Calculated properties

## MgAs2O6 (space group P42/mnm)
HSE06 results
conventional cell volume (18 atoms): 167.4 Å³
volume per atom: 9.300 Å³

## Li2HgPd2O4 (space group C2/m)
r2SCAN results
unit cell volume: 228.8 Å³
number of formula units Z: 2

## L12 TaIr3
HISS results
conventional cell volume (4 atoms): 58.01 Å³
volume per atom: 14.50 Å³

## rutile hafnium oxide (space group P42/mnm)
PBEsol results
volume of the conventional unit cell (6 atoms): 74.00 Å³

## Si (silicon) (space group P43212)
RPBE results
conventional cell volume (12 atoms): 225.4 Å³

## Fr2K3Cl5 (space group C2/m)
PET-MAD-S 1.6 (machine-learned potential) results
cell volume: 753.6 Å³
number of atoms in the cell: 20

## NbPt2Si3 (space group Pmc21)
r2SCAN results
conventional cell volume (12 atoms): 183.7 Å³

## RbKZn2P2 (space group P-3m1)
PET-OMat-S (machine-learned potential) results
unit cell volume: 156.0 Å³
number of formula units Z: 1
volume per atom: 26.00 Å³

## C49 titanium disilicide (space group Cmcm)
PET-MAD-S 1.6 (machine-learned potential) results
conventional cell volume (12 atoms): 169.5 Å³

## SbP (antimony phosphide) (space group C2/m)
r2SCAN+rVV10 results
volume of the unit cell: 215.6 Å³
number of atoms in the cell: 8
volume per atom: 26.95 Å³

## TaWMo2Se8 (space group Pmm2)
GFN1-xTB (tight binding) results
unit cell volume (Z = 1): 228.9 Å³

## tetradymite-type Hf2PTe2
optB86b-vdW results
conventional cell volume (hexagonal axes): 365.4 Å³
number of formula units Z: 3

## Mg6SnAl (space group P4/mmm)
LDA results
unit cell volume (Z = 1): 166.1 Å³

## VTaNbN3 (space group P3m1)
PET-OMat-S (machine-learned potential) results
cell volume V: 61.51 Å³
number of formula units Z: 1

## Cs4Rb2C32Te9 (space group Pmm2)
r2SCAN+rVV10 results
unit-cell volume: 990.8 Å³
number of atoms in the cell: 47

## NbMo4 (space group P-1)
PBEsol results
conventional cell volume: 78.57 Å³
number of formula units Z: 1

## 4H-tin disulfide
PBE+D3(BJ) results
volume of the unit cell: 135.8 Å³
number of atoms in the cell: 6
volume per atom: 22.63 Å³

## Cu3S2Se (space group R3m)
r2SCAN results
cell volume V (hexagonal axes): 326.7 Å³
number of atoms in the cell: 18

## ScAu2Mg (space group Fm-3m)
PET-OMAD-S (machine-learned potential) results
volume of the unit cell (Z = 4): 287.2 Å³

## Ca2Pt3Ag (space group R-3m)
r2SCAN+SOC results
unit-cell volume (hexagonal axes): 345.3 Å³
number of formula units Z: 3

## InAlO3 (space group C2/m)
PBE results
volume of the unit cell: 244.3 Å³
number of formula units Z: 4
volume per atom: 12.22 Å³

## Pr3GaO6 (space group Cmc21)
r2SCAN+rVV10 results
unit cell volume: 608.4 Å³
number of atoms in the cell: 40

## HgAu2ZnGa (space group P3m1)
HSE03 results
volume of the unit cell (5 atoms): 97.88 Å³

## Si6GeC5 (space group P31m)
r2SCAN results
unit cell volume: 141.1 Å³
number of atoms in the cell: 12

## SnSe (space group P63/mmc)
r2SCAN results
unit cell volume (Z = 2): 110.7 Å³
volume per atom: 27.68 Å³

## LaSAt (space group R-3m)
r2SCAN+rVV10 results
unit-cell volume (hexagonal axes): 653.4 Å³
number of atoms in the cell: 18

## TaW3O8 (space group Pmmm)
PBE results
unit-cell volume (12 atoms): 137.3 Å³

## TiCo (space group Pm-3m)
PBE results
remark: not the ground state
volume of the conventional unit cell (2 atoms): 26.61 Å³

## ThMoTcGe2 (space group I-4m2)
PBEsol results
volume of the unit cell: 185.2 Å³
number of atoms in the cell: 10

## La3CrC3 (space group Cmcm)
r2SCAN results
volume of the conventional unit cell: 529.5 Å³
number of atoms in the cell: 28

## Ni2PtAl5 (space group Imm2)
EAM (force field) results
unit cell volume (Z = 2): 234.5 Å³

## GeSi5N8 (space group I-4)
PET-OMAD-S (machine-learned potential) results
unit cell volume: 276.8 Å³
number of formula units Z: 2